Calculated properties

tetragonal La2Co2AlSi [P4mm, #99] was studied in TM, where its volume of the unit cell equals 119.8 Å³ and its number of formula units Z equals 1. MgCu2Ge [Fm-3m] was studied in MS2, where its conventional cell volume (16 atoms) equals 222.9 Å³ and its volume per atom equals 13.93 Å³. Within r2SCAN, tetragonal Mg2Nb3W5 [P4/nmm, #129] is found to have a unit cell volume (Z = 8) of 1421 Å³. Within MACE-MPA-0 (machine-learned potential), hexagonal HfMoN2 [P-6m2, #187] (remark: doubtful: it relaxed to a cell whose proportions differ from the given one's by over 8%) is found to have a cell volume V of 43.50 Å³ and a number of formula units Z of 1. trigonal MoVS2Se2 [P3m1, #156] was studied in HSE06+D3(BJ), where its cell volume V (Z = 1) equals 105.4 Å³ and its volume per atom equals 17.56 Å³. Within r2SCAN, hexagonal EuAgAs [P63/mmc, #194] is found to have a cell volume of 142.0 Å³ and a number of atoms in the cell of 6. tetragonal Ta3W4Cr [P4/mmm, #123] was studied in r2SCAN, where its conventional cell volume (Z = 1) equals 128.4 Å³. SrMnOSe [P21/m] was studied in r2SCAN, where its unit cell volume (Z = 2) equals 178.5 Å³. Within r2SCAN, orthorhombic ordered Ga0.5Al0.5Te [Pnma, #62] is found to have a unit cell volume (16 atoms) of 486.5 Å³. Within r2SCAN, monoclinic Sr4HgO5 [C2, #5] is found to have a conventional cell volume (Z = 4) of 693.2 Å³. KZnP [P63/mmc] was studied in LDA, where its conventional cell volume (Z = 2) equals 136.2 Å³. orthorhombic Cu2CdHfSe4 [Aem2, #39] was studied in r2SCAN, where its cell volume V (Z = 4) equals 782.6 Å³. Within PET-MAD-S 1.6 (machine-learned potential), trigonal CaLaIr [P3m1, #156] is found to have a cell volume V (3 atoms) of 100.3 Å³. orthorhombic ordered Cs0.5Rb1.5PCl5 [Pmm2, #25] was studied in HSE06, where its conventional cell volume (16 atoms) equals 521.1 Å³ and its volume per atom equals 32.57 Å³. Within PBE+D3(BJ), cubic SnP2 [Pa-3, #205] is found to have a unit cell volume (12 atoms) of 254.5 Å³. Within PBEsol, orthorhombic MnRh5Ga6 [Immm, #71] is found to have a unit cell volume (24 atoms) of 315.7 Å³.